Calculated properties

C8H5CuN7O2 [P-1] by HSE -> max abs(m) in Cu atomic spheres 0.73 Bohr magnetons
orthorhombic Li₂CdSiO₄ [Pmn2₁] by r²SCAN -> upper limit of the phonon spectrum 988 cm-1, highest long-wavelength LO phonon frequency ωLO 988 cm-1, ⟨ωph⟩ 435 cm-1, θD (from mean phonon frequency) 835 K, maximum phonon gap width Δω_max 191 cm-1, ZPVE 80.9 meV per atom
orthorhombic YSeS [Immm], conduction electrons by r²SCAN with spin–orbit coupling (remark: The undoped crystal's own electrons and holes change the coefficient by 10 μV/K or more up to 10¹⁸ per cm³ at 600 K and up to 10¹⁹ at 900 K, and the second set's often at heavier doping and lower temperature too. Those values hang on the gap, and on giving electrons and holes the same relaxation time. r2SCAN usually makes a gap too narrow. HSE06 gives these bands a gap of 1.24 eV) -> Seebeck coefficient (1e+18 cm⁻³ doping, 600 K) -636 μV/K, Seebeck coefficient (1e+19 cm⁻³ doping, 600 K) -471 μV/K, Seebeck coefficient (1e+20 cm⁻³ doping, 600 K) -274 μV/K, Seebeck coefficient (1e+21 cm⁻³ doping, 600 K) -81 μV/K
rhombohedral Ba₂UVO₆ [R3̄m] by r²SCAN+U -> shortest V–O distance 2.04 Å, shortest U–O distance 2.15 Å, shortest Ba–O distance 2.95 Å
orthorhombic Sc₄As₃Se [Cmmm] by r²SCAN -> ε2^inter(3 eV) 11, ε2^inter(5 eV) 9.5
Co4GaGe3 [R3] by r²SCAN -> number of electrons in occupied 3d states per Co atom 8.0, band center ε_3d − EF of occupied Co states -2.29 eV, number of electrons in occupied 4s states per Ga atom 1.2, band center ε_4s − EF of occupied Ga states -7.47 eV, number of electrons in occupied 4p states per Ga atom 2.3, band center ε_4p − EF of occupied Ga states -4.94 eV
tetragonal LaRh₂SnGe [P4/nmm] by r²SCAN -> K0 132 GPa
monoclinic Zn₂GaAsO₆ [C2/c] by r²SCAN -> electron–LO-phonon coupling constant αe 1.30, conduction-band polaron binding energy 88 meV, polaron effective mass m*p (electron) 0.34 m_e, average LO phonon energy 66 meV